Calculated properties

As measured, CoFe2 (phase not stated) has a saturation magnetisation of 2.43 T (298 K, saturation induction, approximate composition). Within r²SCAN, CoFe2 (P21/m, #11) is found to have a saturation magnetization of 2.46 T and a spin polarization of the density of states at the Fermi level of -28 %.
Within r²SCAN, Ga3Ni12Hf (P4/mmm, #123) is found to have a saturation magnetization of 0.17 T and a spin polarization of the density of states at the Fermi level of -69 %.
Cs2FeCrC6N6 (Fm-3m, #225) was studied in r²SCAN, where its saturation magnetization equals 0.090 T.
RuAg2Br6 (R-3, #148) was studied in r²SCAN+rVV10, where its saturation magnetization equals 0.10 T and its spin polarization of the density of states at the Fermi level equals -100 %.
Ga5Ni4Co (P4/mmm, #123) was studied in r²SCAN, where its saturation magnetization equals 0.084 T and its spin polarization of the density of states at the Fermi level equals 2 %.
Within r²SCAN, FeCo8S8 (Fm-3m, #225) is found to have a saturation magnetization of 0.049 T and a spin polarization of the density of states at the Fermi level of -30 %.
Within r²SCAN+U, WFe4Sr5O15 (C2/m, #12) is found to have a saturation magnetization of 0.31 T.
Within r²SCAN, RuNiMnGe (F-43m, #216) is found to have a saturation magnetization of 1.13 T and a spin polarization of the density of states at the Fermi level of 90 %.
MoK2Cl2F4 (C2/m, #12) was studied in r²SCAN+U, where its saturation magnetization equals 0.10 T.
Within r²SCAN+U, VCrMg30O32 (P4/mmm, #123) is found to have a saturation magnetization of 0.019 T.
Within r²SCAN, FrKN4 (I41/amd) is found to have a saturation magnetization of 0.13 T and a spin polarization of the density of states at the Fermi level of 67 %.
Within r²SCAN, Na8VP4 (Fd-3m) is found to have a saturation magnetization of 0.039 T and a spin polarization of the density of states at the Fermi level of 100 %.